Simulation summary

hybrid DFT (HSE06) predicts that HfMoO4 (I41/amd) has a conventional cell volume of 246.9 Å³ and a number of atoms in the cell of 24.
DFT (LDA) predicts that Al5P2As2Sb (R3m) has a conventional cell volume (hexagonal axes) of 674.5 Å³ and a number of atoms in the cell of 30.